When NpTiCl6 (C2/m) is calculated with r2SCAN+U+rVV10, the formation energy is -2.08 eV per atom.